1. SrPd3Zn2 (P6/mmm), (10-11) surface: r²SCAN surface energy σ 1.27 J/m²
2. cubic Y3InO (Pm-3m, #221): DFT-LDA lowest zone-center optical phonon frequency (negative if imaginary) 116.1 1/cm